DFT-PBEsol predicts that Ti$_{5}$Al$_{2}$C$_{3}$ in R-3m has a cell volume (hexagonal axes, Z = 3) of 387.3 Å³. DFT-r2SCAN gives Ca$_{2}$Au$_{6}$Sb in P-3m1 a cell volume of 196.1 Å³ and a number of atoms in the cell of 9.